Calculated properties

r2SCAN+rVV10 with HSE06 band edges gives P4/mbm Hf3Ge2(110)/Pm-3m cesium bromide (110) (remark: this method failed a lab check: a barrier's change between two metals on one substrate) an electron barrier height of 1.15 eV and a hole barrier height of 4.41 eV.
r2SCAN+rVV10 predicts that hexagonal BiMnO3 in P6_3cm, #185 has a B0 of 138 GPa.
r2SCAN gives the interface between Pt2Sn3 and zinc sulfide (001) an interfacial energy of 0.98 J m⁻².
HSE06 predicts that triclinic Cu6CrO8 in P-1, #2 has a calculated band gap Eg of 1.4 eV.
r2SCAN with HSE06 band edges predicts that S on F's site in MgGaF5 in C2221 (site 4a at 0.66 0 0) (remark: further charges may be stable) has a (3+/2+) level relative to the valence band maximum of 1.98 eV, a (3+/2+) level's depth below the conduction band minimum of 6.36 eV, a (2+/+) level relative to the valence band maximum of 2.40 eV, a (2+/+) level's depth below the conduction band minimum of 5.94 eV, a (+/0) level relative to the valence band maximum of 3.54 eV and a donor ionization energy (+/0) of 4.79 eV.
r2SCANh predicts that 1T-HfTe2 has a ΔHf of -1.0 eV per atom.
HSE06 gives SrZrN2 in R-3m a volume of 14 Å3/atom.
r2SCAN with spin–orbit coupling gives electrons in Ba3Sb2P in P-62m (remark: The undoped crystal's own electrons and holes change the coefficient by 10 μV/K or more up to 10¹⁸ per cm³ at 600 K and up to 10¹⁹ at 900 K, and the second set's often at heavier doping and lower temperature too. Those values hang on the gap, and on giving electrons and holes the same relaxation time. r2SCAN usually makes a gap too narrow. HSE06 gives these bands a gap of 0.62 eV) a peak τ-scaled power factor σS²/τ at 300 K under the constraint abs(S) ≥ 100 μV K⁻¹ of 17 ×10¹⁰ W/(m K² s).
r2SCAN predicts that WMoAl2B2 in Amm2 has a calculated band gap Eg of 0.0 eV.
r2SCAN gives La2HfCo9 in R-3m a Fermi-level DOS projected onto La 5d orbitals (per eV per La atom) of 0.38, a Fermi-level DOS projected onto La 4f orbitals (per eV per La atom) of 0.11, a Fermi-level DOS projected onto Hf 5d orbitals (per eV per Hf atom) of 0.57 and a Fermi-level DOS projected onto Co 3d orbitals (per eV per Co atom) of 0.92.
PBEsol gives monoclinic Y2ScAlN4 in C2/m, #12 (+1% uniaxial strain along [010]) a calculated band gap Eg of 0.2 eV.
HSE06 predicts that monoclinic InGaCrF6 in C2, #5 has a high-frequency dielectric constant of 2.46, a refractive index n of 1.57, a birefringence δ of 0.013, an electronic zero-frequency reflectivity R(0) of 0.049 and an electronic polarisability of 11.7 Å³ per formula unit.
PBEsol predicts that tetragonal Ag6ZnGa in P4/mmm, #123 has an elastic constant C33 of 125.3 GPa, an elastic constant C44 of 53.05 GPa, a VRH Poisson's ratio of 0.392, an isotropic aggregate VP of 3.860 km/s, a transverse sound velocity vt of the polycrystalline aggregate of 1.624 km/s and a Debye temperature from elastic constants of 216.2 K.
r2SCAN gives monoclinic Sc2Zn2Ga in C2/m, #12 a 4p orbital population per Ga atom (occupied states) of 3.3 and a Ga 4p-band center vs. EF (occupied states) of -2.56 eV.
r2SCAN gives orthorhombic BaLaInO4 in Pca2_1, #29 an energy above the ground-state hull of 35 meV atom⁻¹, an E_coh per atom of 5.60 eV per atom and a theoretical density of 6.58 g cm⁻³.
PBEsol predicts that cubic TaRuPt4 in F-43m, #216 has a highest spin moment of any atom of 1.081 μB, a VRH Poisson's ratio of 0.309, an isotropic aggregate VP of 4.826 km/s, a transverse sound velocity vt of the polycrystalline aggregate of 2.538 km/s and a Debye temperature from elastic constants of 336.6 K.